{"formula": "calcium manganese iron phosphide CaMnFeP₂", "sg": "I4̄m2", "xc": "r²SCAN", "unscreened Drude plasma energy [eV]": 1.70, "smallest principal value of unscreened ħω_p [eV]": 1.59, "lowest-energy plasmon [eV]": 17.79, "solar energy absorption of an opaque layer [%]": 56, "T_lum (film thickness 10 nm) [%]": 32, "width of the hyperbolic region [eV]": 0.00}